crystal  space group  system  method  result  experiment
Ga2O3  Pnma  +0.75% uniaxial strain along [100]  r²SCAN+D3(BJ)  lattice constant a 5.605 Å; lattice constant b 2.911 Å; lattice constant c 13.91 Å; density 5.487 g/cm³; mean distance to the nearest neighbour 1.871 Å; shortest distance from Ga to its first shell of neighbours 1.846 Å  unstrained Ga2O3 (α, R-3c): density = 6.44 g/cm³ (X-ray density)
stannite Cu2CoSnS4  -  -  HSEsol  lattice constant a 5.352 Å; lattice constant c 10.718 Å  a = 5.396 Å (tetragonal)
HfRh3  R-3m, #166  -  r²SCAN  lattice constant a 5.538 Å; lattice constant c 6.781 Å; density 13.48 g/cm³; mean distance to the nearest neighbour 2.768 Å; mean distance from Hf to its 12 nearest neighbours 2.769 Å  -
Ag2O  R-3m, #166  +2.4% biaxial strain in the (0001) plane  r²SCAN  lattice constant a 3.222 Å; lattice constant c 29.14 Å; density 8.815 g/cm³; mean distance to the nearest neighbour 2.314 Å; shortest distance from O to its first shell of neighbours 2.293 Å; longest distance from O to its first shell of neighbours 2.355 Å  unstrained Ag2O (Pn-3m): density = 7143 kg/m³ (290 K)
cubic La2O3  Ia-3, #206  Eu_La center (site 1 of 2), 1 in 16  PBEsol  lattice constant a 11.25 Å; mean distance from the doped site to its 6 nearest neighbours 2.356 Å; change in volume per atom -0.759 %  -
Cu2InAlOSe3  P1, #1  -  r²SCAN  lattice constant a 5.431 Å; lattice constant b 5.435 Å; lattice constant c 6.577 Å; density 5.463 g/cm³; mean distance to the nearest neighbour 2.150 Å  -
SrNiRuGe2  F222  -  r²SCAN  lattice constant a 5.768 Å; lattice constant b 5.771 Å; lattice constant c 11.15 Å; density 7.025 g/cm³; mean distance to the nearest neighbour 2.572 Å; mean distance from Ge to its 4 nearest neighbours 2.400 Å  -
CuAl2-type AgIn2  -  Ti_In center, 1 in 16  r²SCAN  lattice constant a 6.854 Å; lattice constant c 5.647 Å; mean distance from the doped site to its 15 nearest neighbours 3.300 Å; change in volume per atom -1.716 %  -